Computed values

At the r2SCAN+rVV10 level, Y2SnAs [Cmcm] shows a hull distance of 32 meV atom⁻¹, an atomization energy per atom of 5.13 eV/atom, a N(E_F) of 0.35 per eV per atom, a bare Sommerfeld coefficient of 3.32 mJ/(mol K²), a crystallographic density D_x of 5.93 g cm⁻³ and an E_form (SOC) of -1.330 eV/atom.